Computed values

Formula & Space group & Case & Functional & Remark & Result & lab value \\
\hline
Fe$_{2}$Ru$_{2}$V$_{3}$ & - & slab model of the (0001) surface, roughly 12 angstroms thick, using the ordered phase's crystallographic axes, outermost iron atoms replaced by nickel & PBEsol+DMFT & - & electronic heat capacity coefficient γ 14.896 mJ/(mol K²) & - \\
monoclinic Cu$_{4}$Ni$_{3}$ & C2/m, monoclinic & (100)-oriented surface, d$_{slab}$ = 10.8 Å & PBEsol+DMFT & - & electronic heat capacity coefficient γ 76.51 mJ/(mol K²) & - \\
tetragonal WNi$_{2}$Fe & P4/mmm, tetragonal & - & PBEsol+DMFT & - & electronic heat capacity coefficient γ 4.492 mJ/(mol K²) & - \\
tetragonal CuZrY$_{2}$ & P4/mmm, tetragonal & - & r2SCAN & - & energy above hull 98 meV/atom; cohesive energy 4.48 eV/atom; states at Fermi level 0.88 per eV per atom; unenhanced Sommerfeld coefficient 8.24 mJ/(mol K²); density 5.73 g/cm³ & - \\
tetragonal AlSc & P4/mmm, tetragonal & - & r2SCAN & - & energy above hull 6 meV/atom; cohesive energy 4.28 eV/atom; states at Fermi level 0.53 per eV per atom; unenhanced Sommerfeld coefficient 2.50 mJ/(mol K²); density 3.09 g/cm³ & - \\
tetragonal V$_{2}$YLaO$_{8}$ & I-4m2, tetragonal & - & PET-OMAD-S (machine-learned potential) & - & mean linear thermal expansion coefficient at 300 K 2.818 10⁻⁶/K; mean Grüneisen parameter at 300 K 0.416; heat capacity at constant pressure at 300 K 228.8 J/(mol K); entropy at 298.15 K 254.3 J/(mol K) & - \\
Mn3Cr8Si5 & Pm-3m & - & PBEsol+DMFT & - & electronic heat capacity coefficient γ 209.8 mJ/(mol K²) & - \\
monoclinic C$_{2}$H$_{13}$B$_{11}$KNO & C2/m, monoclinic & - & r2SCAN+rVV10 & - & vibrational entropy (50 K) 32 J/(mol K); vibrational entropy (100 K) 78 J/(mol K); vibrational entropy (200 K) 157 J/(mol K); vibrational entropy (298 K) 241 J/(mol K); vibrational entropy (600 K) 505 J/(mol K); vibrational entropy (1000 K) 777 J/(mol K) & - \\
monoclinic Cr$_{3}$Ti$_{2}$Si$_{4}$ & P2$_{1}$/c, monoclinic & - & r2SCAN & - & energy above hull 19 meV/atom; cohesive energy 4.77 eV/atom; states at Fermi level 0.38 per eV per atom; unenhanced Sommerfeld coefficient 8.01 mJ/(mol K²); density 5.08 g/cm³ & - \\
MgPd6Ag5 & Cmmm & - & r2SCAN & - & energy above hull 19 meV/atom; cohesive energy 3.58 eV/atom; states at Fermi level 0.37 per eV per atom; unenhanced Sommerfeld coefficient 10.6 mJ/(mol K²); density 10.44 g/cm³ & - \\
cubic GaZnCoPt & F-43m, cubic & - & PBEsol+DMFT & not the ground state & electronic heat capacity coefficient γ 17.608 mJ/(mol K²) & - \\
BaRhOF4 & Pbcm & - & r2SCAN & - & energy above hull 0.0 meV/atom; cohesive energy 4.66 eV/atom; states at Fermi level 0.11 per eV per atom; unenhanced Sommerfeld coefficient 1.82 mJ/(mol K²); density 5.59 g/cm³ & - \\
tetragonal AlGa$_{3}$Co$_{4}$ & P4/mmm, tetragonal & - & r2SCAN & - & energy above hull 0.0 meV/atom; cohesive energy 4.15 eV/atom; states at Fermi level 0.30 per eV per atom; unenhanced Sommerfeld coefficient 5.60 mJ/(mol K²); density 8.48 g/cm³ & - \\
IrInSb & F-43m & - & r2SCAN & - & energy above hull 84 meV/atom; cohesive energy 4.30 eV/atom; states at Fermi level 0.44 per eV per atom; unenhanced Sommerfeld coefficient 3.09 mJ/(mol K²); density 11.02 g/cm³; formation energy with spin-orbit coupling -0.260 eV/atom & - \\
monoclinic Ni$_{3}$Ag$_{4}$Sb$_{2}$O$_{10}$ & C2/m, monoclinic & - & r2SCAN+U & - & vibrational entropy (50 K) 44 J/(mol K); vibrational entropy (100 K) 127 J/(mol K); vibrational entropy (200 K) 289 J/(mol K); vibrational entropy (298 K) 424 J/(mol K); vibrational entropy (600 K) 712 J/(mol K); vibrational entropy (1000 K) 944 J/(mol K) & - \\
Nb2CrMn & Fm-3m & - & PBEsol & - & lowest optical phonon at the zone centre (negative if imaginary) 238.4 cm⁻¹; mean linear thermal expansion coefficient at 300 K 6.029 10⁻⁶/K; mean Grüneisen parameter at 300 K 1.524; heat capacity at constant pressure at 300 K 94.00 J/(mol K); entropy at 298.15 K 107.24 J/(mol K) & - \\
trigonal MnAg$_{2}$K$_{3}$Br$_{9}$ & P-3m1, trigonal & - & r2SCAN+U+rVV10 & - & energy above hull 40 meV/atom; states at Fermi level 0.26 per eV per atom; unenhanced Sommerfeld coefficient 9.2 mJ/(mol K²); density 4.12 g/cm³ & - \\
tetragonal Co$_{2}$MoTi$_{3}$ & P4/mmm, tetragonal & - & r2SCAN & - & energy above hull 37 meV/atom; cohesive energy 5.13 eV/atom; states at Fermi level 0.70 per eV per atom; unenhanced Sommerfeld coefficient 9.96 mJ/(mol K²); density 7.00 g/cm³ & - \\
orthorhombic Al$_{4}$IrSr & Cmcm, orthorhombic & - & r2SCAN & - & energy above hull 106 meV/atom; cohesive energy 4.41 eV/atom; states at Fermi level 0.39 per eV per atom; unenhanced Sommerfeld coefficient 5.46 mJ/(mol K²); density 5.41 g/cm³; formation energy with spin-orbit coupling -0.523 eV/atom & - \\
tetragonal ZnCrY$_{2}$As$_{2}$O$_{2}$ & P-4m2, tetragonal & - & r2SCAN & - & energy above hull 43 meV/atom; cohesive energy 5.09 eV/atom; states at Fermi level 0.17 per eV per atom; unenhanced Sommerfeld coefficient 3.28 mJ/(mol K²); density 5.75 g/cm³ & - \\
rhombohedral niobium diboride (NbB2) & R-3m, rhombohedral & - & r2SCAN & - & entropy at 298.15 K 45.30 J/(mol K) & NbB2 (P6/mmm): standard entropy 37.7 J/(mol K) (298 K) \\
orthorhombic In$_{2}$ZnBaGe & Imm2, orthorhombic & - & r2SCAN & - & energy above hull 72 meV/atom; cohesive energy 2.84 eV/atom; states at Fermi level 0.24 per eV per atom; unenhanced Sommerfeld coefficient 2.80 mJ/(mol K²); density 6.42 g/cm³ & - \\
Sr2HfNiO6 & P4/mmm & -2.25% biaxial strain in the (110) plane & PBEsol+DMFT & - & electronic heat capacity coefficient γ 3.61 mJ/(mol K²) & - \\
cubic InPtTi$_{6}$ & Pm-3, cubic & at 6 GPa & PBEsol+DMFT & - & electronic heat capacity coefficient γ 28.816 mJ/(mol K²) & - \\